Calculated properties

| compound | symmetry | functional | remark | harmonic average of the effective mass of holes over crystal directions [m0] |
|---|---|---|---|---|
| Mg2PbGeO4 | Cm | LDA | doubtful | 2.574 |